{"compound": "cubic SnTi3C", "space_group": "Pm-3m, No. 221", "method": "LDA", "conventional cell volume [Å³]": 71.92, "number of formula units Z": 1}
{"compound": "rhombohedral CaGeBr", "space_group": "R-3m, No. 166", "method": "r²SCAN+rVV10", "conventional cell volume (hexagonal axes) [Å³]": 485.5, "number of formula units Z": 6}
{"compound": "AlB2-type NbB2", "space_group": "P6/mmm", "method": "GGA-PBEsol", "conventional cell volume (Z = 1) [Å³]": 27.28, "volume per atom [Å³]": 9.093}
{"compound": "hexagonal GaB2N3", "space_group": "P-6m2, No. 187", "method": "r²SCAN+D3(BJ)", "conventional cell volume [Å³]": 130.9, "number of atoms in the cell": 12}
{"compound": "L21 AlCo2Ta", "method": "r²SCAN", "conventional cell volume [Å³]": 207.6, "number of atoms in the cell": 16}
{"compound": "orthorhombic Pd2SrP2", "space_group": "Fmmm, No. 69", "method": "GGA-PBEsol", "conventional cell volume (Z = 4) [Å³]": 343.3}
{"compound": "monoclinic Al8Ga2P4SbAs5", "space_group": "C2, No. 5", "method": "r²SCAN", "conventional cell volume [Å³]": 897.3, "number of formula units Z": 2}
{"compound": "Zr2Tc", "space_group": "Cmcm", "method": "r²SCAN", "conventional cell volume [Å³]": 235.3, "number of atoms in the cell": 12, "volume per atom [Å³]": 19.61}
{"compound": "tetragonal SnTl4S4", "space_group": "P-42_1c, No. 114", "method": "r²SCAN+rVV10", "conventional cell volume [Å³]": 541.4, "number of atoms in the cell": 18}
{"compound": "orthorhombic WVSi4", "space_group": "Cmmm, No. 65", "method": "GGA-PBEsol", "conventional cell volume (12 atoms) [Å³]": 156.7}
{"compound": "orthorhombic BiLuO3", "space_group": "Pnma, No. 62", "method": "r²SCAN+rVV10", "conventional cell volume [Å³]": 309.6, "number of atoms in the cell": 20, "volume per atom [Å³]": 15.48}
{"compound": "monoclinic Ge2Sb2Se5", "space_group": "Cm, No. 8", "method": "GGA-PBEsol", "conventional cell volume [Å³]": 453.8, "number of atoms in the cell": 18, "volume per atom [Å³]": 25.21}
{"compound": "W3TiS8", "space_group": "P-6m2", "method": "rev-vdW-DF2", "conventional cell volume [Å³]": 218.0, "number of formula units Z": 1}
{"compound": "rhombohedral PtMnBr6", "space_group": "R-3, No. 148", "method": "HSE", "remark": "not the ground state", "conventional cell volume (hexagonal axes, 24 atoms) [Å³]": 645.4}
{"compound": "Sr4CaZn", "space_group": "P4/mmm", "method": "r²SCAN+SOC", "conventional cell volume (6 atoms) [Å³]": 267.2, "volume per atom [Å³]": 44.53}
{"compound": "triclinic VMn2S4", "space_group": "P-1, No. 2", "method": "r²SCAN+rVV10", "conventional cell volume [Å³]": 120.0, "number of atoms in the cell": 7}
{"compound": "Rb2Pb2Te3", "space_group": "I213", "method": "r²SCAN+rVV10", "conventional cell volume (Z = 4) [Å³]": 1083}
{"compound": "monoclinic Sb8S6TeSe5", "space_group": "Pm, No. 6", "method": "PBE+D3(BJ)", "conventional cell volume [Å³]": 507.5, "number of atoms in the cell": 20, "volume per atom [Å³]": 25.37}
{"compound": "hexagonal BaRbB3O6", "space_group": "P6_322, No. 182", "method": "r²SCAN", "conventional cell volume (22 atoms) [Å³]": 311.7}
{"compound": "monoclinic Ho3AcO12H12", "space_group": "Cm, No. 8", "method": "r²SCAN", "conventional cell volume [Å³]": 511.8, "number of atoms in the cell": 56}
{"compound": "CuZnS2O8", "space_group": "C2/m", "method": "GGA-PBEsol", "conventional cell volume (Z = 2) [Å³]": 267.2, "volume per atom [Å³]": 11.13}
{"compound": "tetragonal Pt2KP2", "space_group": "I4/mmm, No. 139", "method": "rVV10", "conventional cell volume (Z = 2) [Å³]": 221.2, "volume per atom [Å³]": 22.12}
{"compound": "orthorhombic Ni3Pd3FeMn", "space_group": "Pmmm, No. 47", "method": "CHGNet 0.3.0 (machine-learned potential)", "conventional cell volume [Å³]": 104.5, "number of atoms in the cell": 8}
{"compound": "cubic AlNi2Li", "space_group": "Fm-3m, No. 225", "method": "r²SCAN", "conventional cell volume (16 atoms) [Å³]": 178.2, "volume per atom [Å³]": 11.14}
{"compound": "Magnéli phase V5O9", "space_group": "P-1", "method": "AM05", "conventional cell volume (Z = 2) [Å³]": 275.0}
{"compound": "orthorhombic CoB (cobalt monoboride)", "space_group": "Cmcm, No. 63", "method": "r²SCAN-L", "conventional cell volume [Å³]": 61.76, "number of formula units Z": 4, "volume per atom [Å³]": 7.720}
{"compound": "monoclinic Zn3HgMgS3Te2", "space_group": "Cm, No. 8", "method": "r²SCAN+rVV10", "conventional cell volume [Å³]": 488.4, "number of formula units Z": 2, "volume per atom [Å³]": 24.42}
{"compound": "Y3Au2Ag3", "space_group": "P-62m", "method": "r²SCAN", "conventional cell volume (Z = 1) [Å³]": 181.2}
{"compound": "tetragonal GaNaGeSe4", "space_group": "I-4, No. 82", "method": "r²SCAN+rVV10", "conventional cell volume [Å³]": 379.5, "number of atoms in the cell": 14}
{"compound": "ZnAlAsS", "space_group": "R3m", "method": "r²SCANh", "conventional cell volume (hexagonal axes, Z = 3) [Å³]": 254.9}
{"compound": "hexagonal V3Ta4", "space_group": "P6/mmm, No. 191", "method": "r²SCAN", "conventional cell volume (Z = 1) [Å³]": 113.1, "volume per atom [Å³]": 16.16}
{"compound": "NiAs-type SnIr", "method": "OFR2", "conventional cell volume (Z = 2) [Å³]": 76.99, "volume per atom [Å³]": 19.25}